Q: What does r2SCAN give for Zr3Ru2Zn (P4/mmm)?
A: The Fermi-level DOS projected onto Zr 4d orbitals (per eV per Zr atom) is 0.25, the Fermi-level DOS projected onto Ru 4d orbitals (per eV per Ru atom) is 0.16 and the Fermi-level DOS projected onto Zn 3d orbitals (per eV per Zn atom) is 0.006.

Task: estimate the PBEsol result for BaCuAs (P2_13).
Answer: conduction-band effective mass 0.55 m0

Q: What does r²SCAN+U give for BaLa3Ti4O12 (P1)?
A: The elastic constant C24 is 8.3 GPa, the elastic constant C25 is -0.2 GPa, the elastic constant C26 is -5.6 GPa, the elastic constant C34 is 1.5 GPa, the elastic constant C35 is -12.4 GPa and the elastic constant C36 is 3.0 GPa.

Q: What does vdW-DF-cx give for SnAs2S2Te2 (R3m)?
A: The theoretical electronic band gap is 0.00 eV.

Q: What does r²SCAN+U give for Co3B7O13Br (F222)?
A: The magnetic moment per atom is 0.00 Bohr magnetons per atom.

Q: What does r²SCAN+rVV10 give for Y3HfSb5 (P63/mcm)?
A: The unscreened Drude plasma energy is 3.20 eV, the minimum principal-axis bare plasma energy ħω_p,min is 1.84 eV, the first (lowest) plasmon energy is 15.63 eV, the total solar absorptance of an opaque surface is 47 %, the daylight transmittance of a 10 nm film is 19 % and the width of the hyperbolic frequency range is 0.00 eV.

Q: What does r²SCAN+U give for Cu4CoBr6F (Cm)?
A: The bulk resistivity times mean free path along the axis where the product is largest is 104 ×10⁻¹⁶ Ω m² and the spin polarization of the current is 100 %.

Task: estimate the r2SCAN result for Ba2CaSe3 (P-3m1).
Answer: theoretical electronic band gap 2.29 eV

Task: estimate the r²SCAN+rVV10 shifted to the HSE06 gap result for NaSr2NpTe4 (P2/m).
Answer: theoretical absorption onset energy minus bandgap 0.31 eV, E_onset (direct absorption, α = 10/μm) 2.85 eV, direct absorption coefficient at 589 nm 2.9 per μm and limiting efficiency of a 0.5-micrometre-thick solar cell based on the direct absorption spectrum 20.7 %

Q: What does r2SCAN give for YZr2Ga6 (P6/mmm)?
A: The λ at the reflectance dip is 460 nm and the dip reflectivity R_dip is 45 %.

Task: estimate the LDA result for the Tl_Hg defect (site 1 of 3) in Cd2Hg5Te7 (I-4m2) (substitution level 1/10).
Answer: theoretical gap between the highest occupied and lowest unoccupied levels 0.000 eV

Task: estimate the HSE06 result for K2NaCa2TiSi7O19(OH) (P-1).
Answer: theoretical direct gap Eg^dir 5.36 eV and theoretical E_gap with SO coupling 5.36 eV

Task: estimate the r²SCAN+rVV10 result for C26H31NO3 (P1).
Answer: E_above_hull 128 meV per atom, cohesive energy of the solid 4.86 eV atom⁻¹ and theoretical density 1.31 g cm⁻³

Q: What does r2SCAN give for Nb6VW2 (C2/m)?
A: The elastic constant C11 is 278 GPa, the elastic constant C12 is 152 GPa, the elastic constant C13 is 171 GPa, the elastic constant C22 is 292 GPa, the elastic constant C23 is 156 GPa and the elastic constant C33 is 266 GPa.

Q: What does LDA give for Hf2N2Se (P6_3/mmc)?
A: The minimum optical phonon frequency ω_min at the Γ point (imaginary modes negative) is 55.37 1/cm, the mean electronic dielectric constant ε∞ is 9.899, the mean long-wavelength refractive index is 3.146 and the signed birefringence (nε − nω) is 0.106.

Q: What does r²SCAN+rVV10 give for K2MgBr6 (C2/m)?
A: The theoretical electronic band gap is 0.00 eV.